Calculated properties

* Sc3AlO (P6_3/mmc): r2SCAN meta-GGA D(EF) 0.56 per eV per atom
* Ba2Zn6In (P-3m1): r2SCAN meta-GGA D(EF) 0.46 per eV per atom
* Ti6PdBi2 (P-62m): r2SCAN meta-GGA D(EF) 0.66 per eV per atom
* La3PTe2 (C2/m): r2SCAN+rVV10 D(EF) 0.47 per eV per atom
* Y3PtGa3 (C2/m): r2SCAN meta-GGA D(EF) 0.47 per eV per atom
* SiAs2Te4 (R-3m): r2SCAN+rVV10 D(EF) 0.033 per eV per atom
* La3Cu2In (P4/mmm): r2SCAN meta-GGA D(EF) 0.80 per eV per atom
* TiV14Cr (Cmmm): r2SCAN meta-GGA D(EF) 1.38 per eV per atom
* Hf2PtP2 (P6_3/mmc): r2SCAN meta-GGA D(EF) 0.20 per eV per atom
* Ti3Zn2In (P4/mmm): r2SCAN meta-GGA D(EF) 0.40 per eV per atom
* Cu2AuGe4 (C2/m): r2SCAN meta-GGA D(EF) 0.36 per eV per atom
* Ag4Au3Ge (Immm): r2SCAN meta-GGA D(EF) 0.30 per eV per atom
* Ba2CaCu4O8 (Cmmm): r2SCAN meta-GGA D(EF) 0.23 per eV per atom
* Y3Pt2CuIn3 (P-62m): r2SCAN meta-GGA D(EF) 0.57 per eV per atom
* CaAu4Al3 (P4/mmm): r2SCAN meta-GGA D(EF) 0.34 per eV per atom
* DyCo2Si2 (I4/mmm): r2SCAN meta-GGA D(EF) 0.43 per eV per atom